DFT results

1. ordered Rb<sub>2</sub>KAs<sub>0.25</sub>P<sub>0.75</sub> (Imm2): MACE-MPA-0 (machine-learned potential) cell volume V 1273 Å³, number of atoms in the cell 32
2. TiTaBi (P4/nmm): HSE06 hybrid DFT cell volume V (Z = 2) 116.4 Å³
3. Cd<sub>3</sub>Te<sub>2</sub>Cl<sub>2</sub> (I2<sub>1</sub>3): PBE0-1/3+SOC cell volume V (Z = 4) 858.2 Å³
4. Pb<sub>2</sub>CdSn<sub>2</sub>S<sub>5</sub> (R-3m): WC cell volume V (hexagonal axes, Z = 3) 723.6 Å³
5. CaPb<sub>2</sub>SnS<sub>4</sub> (P2/m): mBEEF cell volume V 204.9 Å³, number of atoms in the cell 8
6. Cr<sub>2</sub>PtAu<sub>5</sub> (I4/mmm): HSE06 hybrid DFT cell volume V (16 atoms) 267.9 Å³
7. Ag<sub>5</sub>PS<sub>4</sub>I<sub>2</sub> (Amm2): DFT (PBE) cell volume V (24 atoms) 600.8 Å³
8. AlB<sub>3</sub>P<sub>4</sub> (Imm2): GFN1-xTB (tight binding) (remark: doubtful: it relaxed to a cell whose proportions differ from the given one's by over 8%) cell volume V (16 atoms) 307.0 Å³